| compound | space group | theory | result |
|---|---|---|---|
| ZrVReO8 | P21 | r2SCAN+rVV10 | cell volume (Z = 2) 273.2 Å³ |
| Y3FeAl3Ge2 | P-62m | DFT-r2SCAN | volume of the unit cell (Z = 1) 175.5 Å³ |
| MoSc$_2$O$_6$ | No. 136 | DFT-PBEsol | cell volume V (18 atoms) 208.2 Å³; volume per atom 11.57 Å³ |
| V$_2$ZrScAs$_2$ | No. 107 | HSE12s | volume of the unit cell (Z = 2) 195.0 Å³ |
| Pt$_4$Rh$_5$ | No. 139 | DFT-PBEsol | unit-cell volume (18 atoms) 254.9 Å³ |
| fcc lanthanum | No. 225 | DFT (LDA) | unit cell volume 127.2 Å³; number of atoms in the cell 4; volume per atom 31.80 Å³ |
| Ge$_3$C | No. 156 | MACE-MPA-0 (machine-learned potential) | cell volume (Z = 2) 138.7 Å³ |
| La3Rh7Pt2 | R-3m | DFT-r2SCAN | volume of the unit cell (hexagonal axes, 36 atoms) 660.2 Å³; volume per atom 18.34 Å³ |
| c-boron phosphide | - | revPBE | cell volume V (8 atoms) 96.55 Å³; volume per atom 12.07 Å³ |
| Pt$_5$MgSb | No. 123 | DFT-r2SCAN | cell volume (7 atoms) 118.6 Å³ |
| In$_2$AsSb | No. 25 | LDA+SOC | unit-cell volume 95.39 Å³; number of formula units Z 1 |
| PtSi$_2$C$_2$Sn | No. 44 | optB88-vdW | conventional cell volume (Z = 2) 172.7 Å³ |